DFT results

Crystal & Symmetry & Functional & Result \\
\hline
TaCu$_3$ & #194 & PBEsol & cell volume (8 atoms) 104.0 Å³ \\
NiAs-type scandium monotelluride & - & PBEsol & unit cell volume (Z = 2) 98.20 Å³; volume per atom 24.55 Å³ \\
L12 FePt$_3$ & #221 & EAM (force field) & unit cell volume 55.68 Å³; number of formula units Z 1; volume per atom 13.92 Å³ \\
Ba2GaBiSb & Pmmn & r2SCAN+rVV10 & volume of the unit cell (10 atoms) 378.1 Å³ \\